{"compound": "Au2In", "space_group": "#139", "method": "PET-OMAD-S (machine-learned potential)", "minimum optical phonon frequency ω_min at the Γ point (imaginary modes negative) [cm^-1]": 79.21, "orientation-averaged linear thermal expansion coefficient αL(300 K) [ppm/°C]": 23.48, "linear thermal expansion coefficient perpendicular to the c axis at 300 K [ppm/°C]": 22.08, "c-axis coefficient of thermal expansion (CTE) at 300 K [ppm/°C]": 26.26, "mode-averaged Grüneisen parameter at T = 300 K": 3.139, "heat capacity Cp at 300 K [J/(mol K)]": 78.54}